Formula, Symmetry, Case, Method, Result
O6 Sc1 Y3, Ia-3, Y 3d5/2 core level, HSE06 hybrid DFT, EB measured from E_VBM 152.71 eV
Zr2PdCu3Al2, P3m1, -, EAM (force field), min. optical phonon freq. at Γ (imag. as negative) 80.01 cm-1